{"compound": "beta-tellurium trioxide", "method": "derived from diffusion Monte Carlo on cohesion (with LDA's fixed nodes) and from the RPA on formation and cohesion (on r2SCAN's orbitals)", "amount by which the random phase approximation underestimates the cohesive energy [eV/atom]": -0.13}
{"compound": "CoNbTe5", "space_group": "Cmcm", "method": "r2SCAN+rVV10", "L* (CIELAB colour)": 72, "CIELAB a*": 1, "CIE 1976 b* coordinate": 1, "CIE 1976 a,b chroma": 1}
{"compound": "CsH3Se2O8", "space_group": "P21/c", "method": "DFT-r2SCAN", "B/G": 2.16, "longitudinal speed of sound [km s⁻¹]": 2.64, "sound velocity vT (shear mode) [km s⁻¹]": 1.41, "mean sound velocity vm [km s⁻¹]": 1.58, "Debye temperature (ΘD) [K]": 189, "amorphous limit of the lattice thermal conductivity [W m-1 K-1]": 0.49}
{"compound": "tetragonal Ba2HfS4(001) on a cubic Si(110) substrate, coincidence cell 2", "method": "r2SCAN+rVV10 with HSE06 band edges", "band offset VBM(film) − VBM(substrate) [eV]": -1.84, "band offset CBM(film) − CBM(substrate) [eV]": -1.33}